Within WC, cubic K in Im-3m (under biaxial strain of -2.4% in the (110) plane) is found to have a D(E) averaged from about 0.2 eV below to about 0.2 eV above E_F of 0.730 states/eV per atom, an average band velocity magnitude at E_F of 8.325 10⁵ m/s, a polarization-averaged intraband plasma energy of 4.264 eV and a bulk resistivity × MFP, directional mean of 21.44 10⁻¹⁶ Ω m². In the lab, unstrained K (Im-3m) shows a plasma energy of 3.9 eV.

WC-type NbN (under biaxial strain of +2% in the (11-20) plane) was studied in revPBE, where its D(E) averaged from about 0.2 eV below to about 0.2 eV above E_F equals 0.096 states/eV per atom, its strain-induced change in total energy equals 17.86 meV/atom and its average in-plane normal stress (+ tensile, − compressive) equals 12.91 GPa.

γ-MoC (at 10 gigapascals) was studied in r2SCAN meta-GGA, where its D(E) averaged from about 0.2 eV below to about 0.2 eV above E_F equals 0.190 states/eV per atom, its average band velocity magnitude at E_F equals 6.006 10⁵ m/s, its polarization-averaged intraband plasma energy equals 4.285 eV, its bare in-plane plasma frequency ω_p,ab equals 4.462 eV, its c-axis unscreened plasma energy equals 3.905 eV and its bulk resistivity × MFP, directional mean equals 16.83 10⁻¹⁶ Ω m².

cubic HfAu2Al in Fm-3m was studied in DFT-LDA, where its D(E) averaged from about 0.2 eV below to about 0.2 eV above E_F equals 0.305 states/eV per atom and its average band velocity magnitude at E_F equals 7.905 10⁵ m/s.

cubic YGa6 in Pm-3m was studied in DFT-LDA (remark: doubtful), where its D(E) averaged from about 0.2 eV below to about 0.2 eV above E_F equals 0.578 states/eV per atom.

Ti2Cd in I4/mmm was studied in DFT-LDA, where its D(E) averaged from about 0.2 eV below to about 0.2 eV above E_F equals 0.637 states/eV per atom and its average band velocity magnitude at E_F equals 2.957 10⁵ m/s.

tetragonal TaRuN in P4/nmm was studied in DFT (PBEsol), where its D(E) averaged from about 0.2 eV below to about 0.2 eV above E_F equals 0.718 states/eV per atom, its Hill-averaged shear modulus G_H equals 165.9 GPa, its VRH Young's modulus equals 424.6 GPa, its C11 equals 555.0 GPa, its C12 equals 281.8 GPa and its C13 equals 195.8 GPa.

diamond-cubic Ge (at 1 gigapascals) was studied in GFN1-xTB (tight binding), where its D(E) averaged from about 0.2 eV below to about 0.2 eV above E_F equals 0.025 states/eV per atom.

Within PW91, hexagonal V2CN in P-6m2 is found to have a D(E) averaged from about 0.2 eV below to about 0.2 eV above E_F of 0.550 states/eV per atom and an average band velocity magnitude at E_F of 4.155 10⁵ m/s.

Hf2Si in I4/mcm was studied in DFT (PBEsol), where its D(E) averaged from about 0.2 eV below to about 0.2 eV above E_F equals 0.408 states/eV per atom, its polarization-averaged intraband plasma energy equals 3.617 eV, its bare in-plane plasma frequency ω_p,ab equals 2.801 eV, its c-axis unscreened plasma energy equals 4.854 eV, its bulk resistivity × MFP, directional mean equals 18.88 10⁻¹⁶ Ω m² and its in-plane ρλ product equals 29.35 10⁻¹⁶ Ω m².

hexagonal WHfN2 in P-6m2 (fixed WMoN2 cell) was studied in DFT (PBEsol), where its D(E) averaged from about 0.2 eV below to about 0.2 eV above E_F equals 0.187 states/eV per atom, its average band velocity magnitude at E_F equals 3.113 10⁵ m/s, its polarization-averaged intraband plasma energy equals 2.418 eV, its bare in-plane plasma frequency ω_p,ab equals 2.849 eV, its bulk resistivity × MFP, directional mean equals 32.53 10⁻¹⁶ Ω m² and its in-plane ρλ product equals 24.06 10⁻¹⁶ Ω m².

Within DFT (PBEsol), cubic Co2P in Fm-3m (remark: doubtful) is found to have a D(E) averaged from about 0.2 eV below to about 0.2 eV above E_F of 0.516 states/eV per atom.

Within rVV10, a sheet of PbGeSe2Te is found to have a D(E) averaged from about 0.2 eV below to about 0.2 eV above E_F of 0.833 states/eV per atom.

Within r2SCAN meta-GGA, tetragonal NiAgCu2 in P4/mmm is found to have a D(E) averaged from about 0.2 eV below to about 0.2 eV above E_F of 0.496 states/eV per atom, a Hill-averaged shear modulus G_H of 50.46 GPa, a VRH Young's modulus of 136.7 GPa, a C11 of 196.7 GPa, a C12 of 128.3 GPa and a C13 of 144.1 GPa.

Within AM05, tetragonal GaAl2AsN4 in I-42m is found to have a D(E) averaged from about 0.2 eV below to about 0.2 eV above E_F of 0.112 states/eV per atom.

Within PBE+D3(BJ), SbVSe4 in P-6m2 is found to have a D(E) averaged from about 0.2 eV below to about 0.2 eV above E_F of 0.422 states/eV per atom, a spin polarization around the Fermi energy of -22.41 % and a max. atomic spin moment m_s of 0.972 μB.

trigonal Ag2CuAl in P3m1 was studied in DFT (PBEsol), where its D(E) averaged from about 0.2 eV below to about 0.2 eV above E_F equals 0.282 states/eV per atom, its average band velocity magnitude at E_F equals 8.578 10⁵ m/s, its Hill-averaged shear modulus G_H equals 37.80 GPa, its VRH Young's modulus equals 102.7 GPa, its C11 equals 166.4 GPa and its C12 equals 101.8 GPa.

Within DFT (PBEsol), trigonal Na2CoNiO4 in P-3m1 (under biaxial strain of +1.6% in the (0001) plane) is found to have a D(E) averaged from about 0.2 eV below to about 0.2 eV above E_F of 0.351 states/eV per atom, a spin polarization around the Fermi energy of 76.89 %, a max. atomic spin moment m_s of 0.734 μB, a strain-induced change in total energy of 4.745 meV/atom and an average in-plane normal stress (+ tensile, − compressive) of 5.126 GPa.

AlB2-type ZrB2 (at 5 gigapascals) was studied in WC, where its D(E) averaged from about 0.2 eV below to about 0.2 eV above E_F equals 0.101 states/eV per atom.

hexagonal RhRu5 in P-6m2 was studied in r2SCAN meta-GGA, where its D(E) averaged from about 0.2 eV below to about 0.2 eV above E_F equals 0.870 states/eV per atom, its polarization-averaged intraband plasma energy equals 7.932 eV, its bare in-plane plasma frequency ω_p,ab equals 8.196 eV, its c-axis unscreened plasma energy equals 7.374 eV, its bulk resistivity × MFP, directional mean equals 5.014 10⁻¹⁶ Ω m² and its in-plane ρλ product equals 4.838 10⁻¹⁶ Ω m².

Within DFT-LDA, hexagonal Cu3Sn in P63/mmc (fixed Ni3Sn cell) is found to have a D(E) averaged from about 0.2 eV below to about 0.2 eV above E_F of 0.232 states/eV per atom.

CaF2-type PtGa2 was studied in DFT (PBEsol), where its D(E) averaged from about 0.2 eV below to about 0.2 eV above E_F equals 0.378 states/eV per atom, its average band velocity magnitude at E_F equals 10.62 10⁵ m/s, its polarization-averaged intraband plasma energy equals 8.246 eV and its bulk resistivity × MFP, directional mean equals 8.103 10⁻¹⁶ Ω m².

Within r2SCAN meta-GGA, cubic InTe in Fm-3m (at 2 gigapascals) is found to have a D(E) averaged from about 0.2 eV below to about 0.2 eV above E_F of 0.449 states/eV per atom, an average band velocity magnitude at E_F of 10.02 10⁵ m/s, a polarization-averaged intraband plasma energy of 6.872 eV and a bulk resistivity × MFP, directional mean of 11.82 10⁻¹⁶ Ω m².

face-centered cubic Pd (at 6 gigapascals) was studied in PBE+SOC, where its D(E) averaged from about 0.2 eV below to about 0.2 eV above E_F equals 2.014 states/eV per atom and its average band velocity magnitude at E_F equals 2.895 10⁵ m/s.